Computed values

Within BEEF-vdW, Pb<sub>3</sub>SnS<sub>4</sub> [No. 166] is found to have a formation enthalpy of -0.6 eV atom⁻¹.

Within r2SCAN+U+rVV10, TlPbMnCl<sub>6</sub> [No. 1] is found to have a formation enthalpy of -1.3 eV atom⁻¹.